orthorhombic Bi3 In2 La1 (Cmmm) / r²SCAN+rVV10 / field gradient Vzz (La) -3.36 ×10²¹ V/m² / field gradient's asymmetry (La) 0.38 / quadrupole coupling size (La) 16.7 MHz / highest NQR line (La) 3.53 MHz
Ra2ZnN2 (I4/mmm) / r²SCAN / field gradient Vzz (Ra) 36.4 ×10²¹ V/m² / field gradient's asymmetry (Ra) 0.00 / field gradient Vzz (Zn) -20.3 ×10²¹ V/m² / field gradient's asymmetry (Zn) 0.00 / quadrupole coupling size (Zn) 60.0 MHz / highest NQR line (Zn) 18.0 MHz
monoclinic Br6 Cr1 Sb1 (C2) / r²SCAN+U+rVV10 / field gradient Vzz (Cr) -0.30 ×10²¹ V/m² / field gradient's asymmetry (Cr) 0.18 / quadrupole coupling size (Cr) 1.07 MHz / highest NQR line (Cr) 0.539 MHz / field gradient Vzz (Sb) 1.08 ×10²¹ V/m² / field gradient's asymmetry (Sb) 0.48
orthorhombic Ba1 Mg1 O3 Zn1 (Cmcm) / r²SCAN / field gradient Vzz (Ba) 15.9 ×10²¹ V/m² / field gradient's asymmetry (Ba) 0.02 / quadrupole coupling size (Ba) 90.5 MHz / highest NQR line (Ba) 45.2 MHz / field gradient Vzz (Mg) 1.17 ×10²¹ V/m² / field gradient's asymmetry (Mg) 0.11
hexagonal Ni1 Pd5 (P6̄2m) / r²SCAN / field gradient Vzz (Ni) 1.71 ×10²¹ V/m² / field gradient's asymmetry (Ni) 0.71 / quadrupole coupling size (Ni) 6.71 MHz / highest NQR line (Ni) 3.62 MHz
cubic Mg1 Pt4 Y1 (F4̄3m) / r²SCAN / field gradient Vzz (Y) 0.00 ×10²¹ V/m² / field gradient Vzz (Mg) 0.00 ×10²¹ V/m²
orthorhombic Co1 Fe1 Ir1 Nb1 (Pmmm) / r²SCAN / field gradient Vzz (Co) 3.69 ×10²¹ V/m² / quadrupole coupling size (Co) 37.4 MHz / highest NQR line (Co) 8.02 MHz
orthorhombic Ba3 Ga9 Rh2 (Immm) / r²SCAN / field gradient Vzz (Rh) 5.16 ×10²¹ V/m² / field gradient's asymmetry (Rh) 0.09
triclinic P1 S2 Sc1 Se2 (P1̄) / r²SCAN+rVV10 / field gradient Vzz (Sc) -1.58 ×10²¹ V/m² / field gradient's asymmetry (Sc) 0.72 / quadrupole coupling size (Sc) 8.41 MHz / highest NQR line (Sc) 1.70 MHz / field gradient Vzz (P) -1.50 ×10²¹ V/m² / field gradient's asymmetry (P) 0.11
tetragonal Ga2 Rh5 Y2 Zn1 (P4/mbm) / r²SCAN / field gradient Vzz (Ga) -2.86 ×10²¹ V/m² / field gradient's asymmetry (Ga) 0.35 / quadrupole coupling size (Ga) 11.8 MHz / highest NQR line (Ga) 6.03 MHz
trirutile LiFe₂F₆ (P4₂nm) / r²SCAN+U / field gradient Vzz (Li) -0.067 ×10²¹ V/m² / field gradient's asymmetry (Li) 0.28 / quadrupole coupling size (Li) 0.064 MHz / highest NQR line (Li) 0.033 MHz
tetragonal Al2 Sc5 Sn1 (I4/mcm) / r²SCAN / field gradient Vzz (Al) -1.47 ×10²¹ V/m² / field gradient's asymmetry (Al) 0.39 / quadrupole coupling size (Al) 5.20 MHz / highest NQR line (Al) 1.52 MHz / field gradient Vzz (Sn) -5.22 ×10²¹ V/m² / field gradient's asymmetry (Sn) 0.00